| crystal | space group | method | result |
|---|---|---|---|
| AlGa3Sb4 | Amm2 | PBEsol | cell volume 458.9 Å³; number of formula units Z 2; volume per atom 28.68 Å³ |
| Ca11Cd4In9 | Cmmm | r²SCAN | conventional cell volume (Z = 2) 1329 Å³ |
| SnPbO2 | Cmc2_1 | rVV10 | volume of the conventional unit cell 301.2 Å³; number of formula units Z 4 |
| PbCd2HgSe4 | Fmm2 | r²SCAN | unit cell volume 1012 Å³; number of atoms in the cell 32 |
| ScNiLiAsO6 | R3 | r2SCAN+U | unit cell volume (hexagonal axes) 294.9 Å³; number of atoms in the cell 30 |
| NbTi2Mo3N6 | P3m1 | PBE | cell volume V 120.6 Å³; number of formula units Z 1; volume per atom 10.05 Å³ |
| MoReS2Te2 | Imm2 | PBE | volume of the unit cell (24 atoms) 537.5 Å³; volume per atom 22.40 Å³ |
| VRuO2F6 | Amm2 | r2SCAN+rVV10 | volume of the conventional unit cell 234.2 Å³; number of formula units Z 2 |
| Bi2Hf3Sb | Cmcm | optB86b-vdW | volume of the unit cell (Z = 4) 569.3 Å³; volume per atom 23.72 Å³ |
| Al7MgBa2 | P-4m2 | r²SCAN | unit-cell volume (10 atoms) 243.7 Å³; volume per atom 24.37 Å³ |
| HgCdMg2TeSe3 | P1 | PET-OMAD-S (machine-learned potential) | unit cell volume 230.4 Å³; number of formula units Z 1 |
| AlZnON | Pca2_1 | r²SCAN | conventional cell volume (Z = 4) 176.2 Å³; volume per atom 11.01 Å³ |
| CdC2O4 | P21/c | r2SCAN+rVV10 | cell volume V (Z = 2) 160.0 Å³; volume per atom 11.43 Å³ |
| Ni5Co3Ge4 | P3m1 | PBEsol | cell volume 135.6 Å³; number of formula units Z 1 |
| PoO2 | Pbca | r²SCAN | unit-cell volume (Z = 8) 362.6 Å³ |
| CrMoN | P4/nmm | MACE-MPA-0 (machine-learned potential) | conventional cell volume 65.03 Å³; number of formula units Z 2 |